DFT results

barium monotelluride [Cmcm] by r²SCAN+rVV10 → magnetic moment 0.00 μB/formula unit
MnRuZn₄ [Immm] by DFT (LDA) (remark: not the ground state) → magnetic moment 3.60 μB/formula unit
SmAgPb [P6₃mc] by TM (remark: other calculations of this phase find no net moment) → magnetic moment 5.71 μB/formula unit
Pd₂HgZn [I4/mmm] by DFT-PBE → magnetic moment 0.00 μB/formula unit